- MgRb$_{2}$Se$_{2}$ (Ibam): r2SCAN+rVV10 shifted to the HSE06 gap onset of direct absorption at 1 per μm 3.64 eV, computed onset above band gap 0.40 eV, onset of direct absorption at 10 per μm 4.47 eV, direct absorption at 589 nm 0.00 per μm, efficiency of an ideal solar cell 0.5 μm thick by direct absorption 0.7 %
- C$_{6}$H$_{7}$NO$_{2}$S (Pc): r2SCAN+rVV10 shifted to the HSE06 gap onset of direct absorption at 1 per μm 4.93 eV, computed onset above band gap 0.01 eV, onset of direct absorption at 10 per μm 5.02 eV, direct absorption at 589 nm 0.00 per μm, efficiency of an ideal solar cell 0.5 μm thick by direct absorption 0.0 %
- Al$_{2}$RaSe$_{4}$ (I422): r2SCAN+rVV10 shifted to the HSE06 gap onset of direct absorption at 1 per μm 4.14 eV, computed onset above band gap 0.06 eV, onset of direct absorption at 10 per μm 4.92 eV, direct absorption at 589 nm 0.00 per μm, efficiency of an ideal solar cell 0.5 μm thick by direct absorption 0.0 %
- BeLi$_{2}$I$_{4}$ (I$\bar{4}$2m): r2SCAN shifted to the HSE06 gap + spin-orbit coupling onset of direct absorption at 1 per μm 5.40 eV, computed onset above band gap 0.39 eV, onset of direct absorption at 10 per μm 5.92 eV, direct absorption at 589 nm 0.00 per μm, efficiency of an ideal solar cell 0.5 μm thick by direct absorption 0.0 %
- CsI2Tl (P4/mmm, No. 123): r2SCAN+rVV10 shifted to the HSE06 gap onset of direct absorption at 1 per μm 3.87 eV, computed onset above band gap 0.47 eV, onset of direct absorption at 10 per μm 4.31 eV, direct absorption at 589 nm 0.00 per μm, efficiency of an ideal solar cell 0.5 μm thick by direct absorption 0.1 %
- FeOF (P4$_{1}$2$_{1}$2): r2SCAN+U shifted to the HSE06 gap onset of direct absorption at 1 per μm 3.68 eV, computed onset above band gap 0.13 eV, onset of direct absorption at 10 per μm 3.82 eV, direct absorption at 589 nm 0.00 per μm, efficiency of an ideal solar cell 0.5 μm thick by direct absorption 0.7 %
- CsCuF3 (I4/mcm): r2SCAN shifted to the HSE06 gap onset of direct absorption at 1 per μm 5.01 eV, computed onset above band gap 0.10 eV, onset of direct absorption at 10 per μm 5.12 eV, direct absorption at 589 nm 0.00 per μm, efficiency of an ideal solar cell 0.5 μm thick by direct absorption 0.0 %
- 19H-SiC: r2SCAN shifted to the HSE06 gap onset of direct absorption at 1 per μm 4.78 eV, computed onset above band gap 1.91 eV, onset of direct absorption at 10 per μm 5.34 eV, direct absorption at 589 nm 0.00 per μm, efficiency of an ideal solar cell 0.5 μm thick by direct absorption 0.0 %
- NaClF$_{4}$ (I$\bar{4}$m2): r2SCAN shifted to the HSE06 gap onset of direct absorption at 1 per μm 5.92 eV, computed onset above band gap 0.32 eV, onset of direct absorption at 10 per μm 6.45 eV, direct absorption at 589 nm 0.00 per μm, efficiency of an ideal solar cell 0.5 μm thick by direct absorption 0.0 %
- C$_{20}$H$_{19}$N (P$\bar{1}$): r2SCAN+rVV10 shifted to the HSE06 gap onset of direct absorption at 1 per μm 4.01 eV, computed onset above band gap 0.02 eV, onset of direct absorption at 10 per μm 4.02 eV, direct absorption at 589 nm 0.00 per μm, efficiency of an ideal solar cell 0.5 μm thick by direct absorption 0.0 %
- Cs2TiBr2F4 (I4/mmm): r2SCAN+rVV10 shifted to the HSE06 gap onset of direct absorption at 1 per μm 4.11 eV, computed onset above band gap 0.04 eV, onset of direct absorption at 10 per μm 4.27 eV, direct absorption at 589 nm 0.00 per μm, efficiency of an ideal solar cell 0.5 μm thick by direct absorption 0.0 %
- NH$_{4}$VO$_{3}$ (Pbcm): r2SCAN+rVV10 shifted to the HSE06 gap onset of direct absorption at 1 per μm 4.81 eV, computed onset above band gap 0.11 eV, onset of direct absorption at 10 per μm 4.93 eV, direct absorption at 589 nm 0.00 per μm, efficiency of an ideal solar cell 0.5 μm thick by direct absorption 0.0 %
- CeHICl (P6$_{3}$mc): r2SCAN+rVV10 shifted to the HSE06 gap onset of direct absorption at 1 per μm 4.12 eV, computed onset above band gap 0.01 eV, onset of direct absorption at 10 per μm 6.31 eV, direct absorption at 589 nm 0.00 per μm, efficiency of an ideal solar cell 0.5 μm thick by direct absorption 0.0 %
- C14H18N2O (P-1): r2SCAN+rVV10 shifted to the HSE06 gap onset of direct absorption at 1 per μm 3.72 eV, computed onset above band gap 0.02 eV, onset of direct absorption at 10 per μm 3.72 eV, direct absorption at 589 nm 0.00 per μm, efficiency of an ideal solar cell 0.5 μm thick by direct absorption 0.5 %
- Mg$_{2}$CaCs$_{3}$Br$_{9}$ (P$\bar{3}$m1): r2SCAN+rVV10 shifted to the HSE06 gap onset of direct absorption at 1 per μm 5.10 eV, computed onset above band gap 0.35 eV, onset of direct absorption at 10 per μm 6.15 eV, direct absorption at 589 nm 0.00 per μm, efficiency of an ideal solar cell 0.5 μm thick by direct absorption 0.0 %
- BiCaLiF$_{6}$ (P$\bar{3}$1c): r2SCAN shifted to the HSE06 gap onset of direct absorption at 1 per μm 6.64 eV, computed onset above band gap 0.02 eV, onset of direct absorption at 10 per μm 6.86 eV, direct absorption at 589 nm 0.00 per μm, efficiency of an ideal solar cell 0.5 μm thick by direct absorption 0.0 %
- C28H26N4NiO10 (P-1): r2SCAN+rVV10 shifted to the HSE06 gap onset of direct absorption at 1 per μm 3.61 eV, computed onset above band gap 0.01 eV, onset of direct absorption at 10 per μm 5.03 eV, direct absorption at 589 nm 0.00 per μm, efficiency of an ideal solar cell 0.5 μm thick by direct absorption 0.5 %
- TiPbLi$_{2}$O$_{4}$ (Pmn2$_{1}$): r2SCAN shifted to the HSE06 gap + spin-orbit coupling onset of direct absorption at 1 per μm 4.19 eV, computed onset above band gap 0.05 eV, onset of direct absorption at 10 per μm 4.33 eV, direct absorption at 589 nm 0.00 per μm, efficiency of an ideal solar cell 0.5 μm thick by direct absorption 0.0 %
- Ca$_{3}$Tl$_{2}$Cl$_{8}$ (C2/m): r2SCAN shifted to the HSE06 gap + spin-orbit coupling onset of direct absorption at 1 per μm 5.19 eV, computed onset above band gap 0.01 eV, onset of direct absorption at 10 per μm 5.30 eV, direct absorption at 589 nm 0.00 per μm, efficiency of an ideal solar cell 0.5 μm thick by direct absorption 0.0 %
- ZnCeKSe$_{3}$ (Cmcm): r2SCAN+rVV10 shifted to the HSE06 gap onset of direct absorption at 1 per μm 3.11 eV, computed onset above band gap 0.05 eV, onset of direct absorption at 10 per μm 4.80 eV, direct absorption at 589 nm 0.00 per μm, efficiency of an ideal solar cell 0.5 μm thick by direct absorption 1.7 %
- MgO6VY2 (R-3, No. 148): r2SCAN+U shifted to the HSE06 gap onset of direct absorption at 1 per μm 2.92 eV, computed onset above band gap 0.14 eV, onset of direct absorption at 10 per μm 2.93 eV, direct absorption at 589 nm 0.00 per μm, efficiency of an ideal solar cell 0.5 μm thick by direct absorption 3.1 %
- CdBa$_{2}$F$_{6}$ (Immm): r2SCAN shifted to the HSE06 gap onset of direct absorption at 1 per μm 7.17 eV, computed onset above band gap 0.34 eV, onset of direct absorption at 10 per μm 7.65 eV, direct absorption at 589 nm 0.00 per μm, efficiency of an ideal solar cell 0.5 μm thick by direct absorption 0.0 %
- InZnBrCl$_{2}$ (P2$_{1}$/m): r2SCAN+rVV10 shifted to the HSE06 gap onset of direct absorption at 1 per μm 3.83 eV, computed onset above band gap 0.02 eV, onset of direct absorption at 10 per μm 4.02 eV, direct absorption at 589 nm 0.00 per μm, efficiency of an ideal solar cell 0.5 μm thick by direct absorption 0.2 %
- FeMgF$_{5}$ (P2$_{1}$/c): r2SCAN+U shifted to the HSE06 gap onset of direct absorption at 1 per μm 5.18 eV, computed onset above band gap 0.03 eV, onset of direct absorption at 10 per μm 5.86 eV, direct absorption at 589 nm 0.00 per μm, efficiency of an ideal solar cell 0.5 μm thick by direct absorption 0.0 %
- Al$_{3}$SrLiN$_{4}$ (P$\bar{1}$): r2SCAN shifted to the HSE06 gap onset of direct absorption at 1 per μm 4.72 eV, computed onset above band gap 0.63 eV, onset of direct absorption at 10 per μm 5.15 eV, direct absorption at 589 nm 0.00 per μm, efficiency of an ideal solar cell 0.5 μm thick by direct absorption 0.0 %
- ordered Ba$_{0.5}$Sr$_{0.5}$HCl (P4mm): r2SCAN shifted to the HSE06 gap onset of direct absorption at 1 per μm 5.03 eV, computed onset above band gap 0.16 eV, onset of direct absorption at 10 per μm 5.94 eV, direct absorption at 589 nm 0.00 per μm, efficiency of an ideal solar cell 0.5 μm thick by direct absorption 0.0 %